Calculated properties

Calculations on NpRh$_3$ (Pm$\bar{3}$m) with DFT-PBE yield a net moment of 1.43 μB per formula unit. With DFT-r2SCAN, we obtain for NiO$_2$Pt (R$\bar{3}$m) a magnetic moment of 1.03 μB per formula unit. Calculations on Ni$_2$Si$_7$Y$_5$ (Amm2) with DFT-r2SCAN yield a magnetic moment of 0.00 μB per formula unit. With r2SCAN+rVV10, we obtain for O$_7$RuY$_2$ (P2$_1$) a magnetic moment of 0.00 μB/formula unit. With r2SCAN+rVV10, we obtain for TiRu2O7 (C2221) a net magnetic moment of 0.00 μB per formula unit. With DFT-r2SCAN, we obtain for Ga$_5$LaNi$_2$ (Immm) a net moment of 0.00 μB/formula unit. Calculations on TlZn(CN)3 (R-3c) with DFT-r2SCAN yield a net moment of 0.00 μB/formula unit. Calculations on AuNi (R$\bar{3}$m) with DFT-r2SCAN (remark: another spin order may be lower) yield a net moment of 0.79 μB per formula unit.